Calculated properties

* RbPbGaSe3 in Cmcm, no. 63: r2SCAN+rVV10 distance to the convex hull 74 meV per atom, cohesive energy 3.43 eV per atom, mass per unit volume 5.39 g/cm3, E_form (SOC) -0.875 eV per atom
* inverse spinel NiFe2O4(110) surface in Imma, no. 74: r2SCAN+U+rVV10 E_vac − E_CBM (semilocal DFT) 4.05 eV, E_vac − E_VBM (semilocal DFT) 5.74 eV
* SrMg2Bi2 in P-3m1, no. 164, free holes: HSE06+SOC maximum S²σ/τ at 300 K 3.8 ×10¹⁰ W/(m K² s), maximum S²σ/τ at 600 K 10 ×10¹⁰ W/(m K² s), maximum S²σ/τ at 900 K 19 ×10¹⁰ W/(m K² s)
* Ba2CuAu3Bi4 in P-4m2, no. 115: r2SCAN+rVV10 intensity reflection coefficient at 450 nm 50 %, intensity reflection coefficient at 550 nm 50 %, intensity reflection coefficient at 633 nm 49 %, intensity reflection coefficient at 650 nm 50 %